DFT results

Within r2SCAN+rVV10, a-HfO2–SiO2–Nb2O5 (63.4 mol% HfO2, 27.3 mol% SiO2, 9.3 mol% Nb2O5) (remark: a learned potential made the glass) is found to have an amorphous limit of thermal conductivity (Cahill–Pohl) at 300 K of 0.86 W/(m·K), a high-temperature k_min from the Cahill model of 0.94 W/(m·K), a v_L of 4.47 km/s and a transverse sound velocity of 2.46 km/s. Within r2SCAN+rVV10, a-Ge32Se68 (at.%) (remark: a learned potential made the glass; its conductivities tend to be high) is found to have an amorphous limit of thermal conductivity (Cahill–Pohl) at 300 K of 0.26 W/(m·K), a high-temperature k_min from the Cahill model of 0.26 W/(m·K), a v_L of 2.18 km/s and a transverse sound velocity of 1.22 km/s. Within r2SCAN+rVV10, a-ZrO2–HfO2–Al2O3 (59.7 mol% ZrO2, 29.8 mol% HfO2, 10.5 mol% Al2O3) (remark: a learned potential made the glass) is found to have an amorphous limit of thermal conductivity (Cahill–Pohl) at 300 K of 1.0 W/(m·K), a high-temperature k_min from the Cahill model of 1.2 W/(m·K), a v_L of 5.58 km/s and a transverse sound velocity of 2.93 km/s. Within r2SCAN+rVV10, amorphous Si83Ca17 oxide (remark: a learned potential made the glass) is found to have an amorphous limit of thermal conductivity (Cahill–Pohl) at 300 K of 1.0 W/(m·K), a high-temperature k_min from the Cahill model of 1.1 W/(m·K), a v_L of 5.52 km/s and a transverse sound velocity of 3.28 km/s. amorphous Ge23Sn14Si6Te57 was studied in r2SCAN+rVV10 (remark: a learned potential made the glass; its conductivities tend to be high), where its amorphous limit of thermal conductivity (Cahill–Pohl) at 300 K equals 0.27 W/(m·K), its high-temperature k_min from the Cahill model equals 0.28 W/(m·K), its v_L equals 2.44 km/s and its transverse sound velocity equals 1.33 km/s. Within r2SCAN+rVV10, a-Ga14Ge18Se68 (at.%) (remark: a learned potential made the glass; its conductivities tend to be high) is found to have an amorphous limit of thermal conductivity (Cahill–Pohl) at 300 K of 0.28 W/(m·K), a high-temperature k_min from the Cahill model of 0.28 W/(m·K), a v_L of 2.30 km/s and a transverse sound velocity of 1.26 km/s. Within r2SCAN+rVV10, a-Si0.59Al0.41O0.74N0.71 (remark: a learned potential made the glass) is found to have an amorphous limit of thermal conductivity (Cahill–Pohl) at 300 K of 1.4 W/(m·K), a high-temperature k_min from the Cahill model of 2.0 W/(m·K), a v_L of 8.54 km/s and a transverse sound velocity of 4.80 km/s. Within r2SCAN+rVV10, a-Si0.79Ca0.21O0.97N0.55 (remark: a learned potential made the glass) is found to have an amorphous limit of thermal conductivity (Cahill–Pohl) at 300 K of 1.2 W/(m·K), a high-temperature k_min from the Cahill model of 1.5 W/(m·K), a v_L of 7.06 km/s and a transverse sound velocity of 3.97 km/s.